SevenNet-0 (machine-learned potential) gives zinc-blende HgSe (F4̄3m) a cell volume V (8 atoms) of 246.9 Å³.
HSEsol+SOC predicts that ScRhGa (P-6m2) has a unit cell volume of 48.67 Å³ and a number of formula units Z of 1.
DFT-PBEsol predicts that Li7 Pt1 (Fm3̄m) has a cell volume (Z = 4) of 484.7 Å³.
DFT-r2SCAN gives Cs3 O7 Rb1 V2 (C2/m) a unit cell volume (26 atoms) of 547.6 Å³.
SevenNet-l3i5 (machine-learned potential) predicts that SrMg4Zr (P-6m2) has a volume of the conventional unit cell of 323.3 Å³, a number of atoms in the cell of 12 and a volume per atom of 26.94 Å³.
MACE-MPA-0 (machine-learned potential) gives Ge1 In6 S1 (P6̄m2) a volume of the unit cell of 248.2 Å³, a number of atoms in the cell of 8 and a volume per atom of 31.02 Å³.
DFT-PBEsol predicts that Ge1 Ta1 (I4₁md) has a volume of the conventional unit cell of 139.9 Å³ and a number of atoms in the cell of 8.
SevenNet-l3i5 (machine-learned potential) predicts that Ge2 Ni4 Si1 Sn1 Ti3 (Imm2) has a volume of the conventional unit cell of 319.6 Å³, a number of atoms in the cell of 22 and a volume per atom of 14.53 Å³.